Computed values

GaN: GaN with 3 F added and 1 Ga removed, in charge state +1, structure 39f9b2 by PBEsol -> energy from the start 0.19 eV
Al2O3: the α-Al2O3(0001) surface with 2 Al and 2 F added, and 1 O removed, structure fea14a by PBEsol -> energy from the start 0.09 eV
Si: the Si(001) surface with 1 Al and 2 O added, structure 64e0a4 by r²SCAN -> energy from the start -2.55 eV